{"formula": "monoclinic Li4IrTcO6", "sg": "C2", "xc": "r2SCAN", "total magnetic moment [μB/formula unit]": 2.00}
{"formula": "orthorhombic La3Zn4In4", "sg": "Immm", "xc": "r2SCAN", "total magnetic moment [μB/formula unit]": 0.59}
{"formula": "Cu2HgIn3", "sg": "Pmma", "xc": "r2SCAN", "total magnetic moment [μB/formula unit]": 0.00}
{"formula": "tetragonal zirconium monotelluride", "sg": "I4_1md", "xc": "r2SCAN+rVV10", "total magnetic moment [μB/formula unit]": 0.00}
{"formula": "La10S19", "sg": "P42/n", "xc": "r2SCAN+rVV10", "total magnetic moment [μB/formula unit]": 0.00}
{"formula": "CaMg2SbAs", "sg": "P3m1", "xc": "r2SCAN", "total magnetic moment [μB/formula unit]": 0.00}
{"formula": "orthorhombic Cs2ZnBe2Te4", "sg": "Ibam", "xc": "r2SCAN+rVV10", "total magnetic moment [μB/formula unit]": 0.00}
{"formula": "trigonal PbCdAl2Hf9N6", "sg": "P3m1", "xc": "PBEsol", "total magnetic moment [μB/formula unit]": 0.00}
{"formula": "tetragonal ScIn3(PO4)4", "sg": "P-4m2", "xc": "r2SCAN", "total magnetic moment [μB/formula unit]": 0.00}
{"formula": "rhombohedral gadolinium aluminate", "sg": "R-3c", "xc": "r2SCAN", "total magnetic moment [μB/formula unit]": 0.00}
{"formula": "cubic europium iron garnet", "sg": "Ia-3d", "xc": "r2SCANh", "total magnetic moment [μB/formula unit]": 13.0}
{"formula": "orthorhombic YU2O6", "sg": "Imm2", "xc": "r2SCAN+U", "total magnetic moment [μB/formula unit]": 0.00}